Calculations on rhombohedral CuSeCN (space group R3m) with HSE06 yield a calculated direct gap E_g^dir of 3.25 eV, a calculated band gap in the presence of spin-orbit coupling of 3.02 eV, a ρ_calc of 3.41 g/cm3 and an energy relative to competing phases of 328 meV atom⁻¹.
Calculations on AgAuS (space group P21/m) (+1% biaxial strain in the (100) plane) with rVV10 yield a volume of 23.4 Å³/atom.
With r2SCAN, we obtain for tetragonal TlPuO (space group P4/nmm) a magnetisation μ_0M of 0.90 T and a spin polarization of the density of states at the Fermi level of 62 %.
Calculations on CsGaS2-mC16 (space group C2/c) with r²SCAN+rVV10 yield an elongation of the Wulff shape of 2.67, a flatness of the equilibrium crystal shape of 1.14, a proportion of the equilibrium particle surface occupied by the dominant facet type of 38 %, an area-averaged γ of the equilibrium crystal shape (ECS) of 0.26 J/m², an energy of formation for a particle 5 nanometres in size of -1.185 eV/atom and a particle sphericity from the Wulff construction of 0.81.